According to AMSET (on r2SCAN's bands), BeGeAsP (Cc) has an electron mobility μn in the solar cell of 662.1 cm²/(V s) and a hole mobility in the cell of 615.5 cm²/(V s).